{"compound": "BaBi2O4", "space_group": "C2/m", "method": "r²SCAN+rVV10", "magnetic moment [μB per formula unit]": 0.00}
{"compound": "CuSn3O4", "space_group": "I4mm", "method": "HSE06+D3(BJ)", "remark": "another spin order may be lower", "magnetic moment [μB per formula unit]": 1.00}
{"compound": "CoPt5Sb", "space_group": "P4/mmm, No. 123", "method": "r2SCAN", "total magnetic moment [μB per formula unit]": 0.00}
{"compound": "BeSi2", "space_group": "Cmcm, No. 63", "method": "r2SCAN", "magnetic moment per formula unit [μB]": 0.00}
{"compound": "MnIn5Br8", "space_group": "R3m", "method": "r²SCAN+U+rVV10", "net moment m per formula unit [μB]": 4.00}
{"compound": "HfMnZn2", "space_group": "P3m1", "method": "r2SCAN", "remark": "the magnetic order is undecided", "net magnetic moment [μB per formula unit]": 0.55}
{"compound": "LaAuZnGe", "space_group": "Amm2, No. 38", "method": "r2SCAN", "magnetic moment [μB per formula unit]": 0.00}
{"compound": "CuAlGe2P4", "space_group": "I-4, No. 82", "method": "r2SCAN", "total magnetic moment [μB/formula unit]": 0.00}
{"compound": "Cs2InBi", "space_group": "Ibca, No. 73", "method": "r2SCAN", "total spin moment [μB/formula unit]": 0.00}
{"compound": "HfNiAs", "space_group": "Pnma, No. 62", "method": "PBE", "net magnetic moment [μB/formula unit]": 0.00}
{"compound": "Ca2AsI", "space_group": "R-3m", "method": "HSE06", "total spin moment per formula unit [μB]": 0.00}
{"compound": "SrCuAs", "space_group": "P6_3/mmc, No. 194", "method": "r²SCAN+rVV10", "net magnetic moment [μB/formula unit]": 0.00}
{"compound": "AcSiSe3", "space_group": "P2_1/c, No. 14", "method": "r2SCAN", "total spin moment per formula unit [μB]": 0.00}
{"compound": "MoReTe4", "space_group": "P-6m2, No. 187", "method": "PBE+D3(BJ)", "remark": "another spin order may be lower", "net moment m per formula unit [μB]": 0.56}
{"compound": "MnCr2TaO8", "space_group": "Cmmm, No. 65", "method": "r²SCAN+U", "net moment [μB/formula unit]": 0.00}
{"compound": "Co3PdNi", "space_group": "Cmcm, No. 63", "method": "BEEF-vdW", "remark": "another spin order may be lower", "total spin moment [μB/formula unit]": 5.99}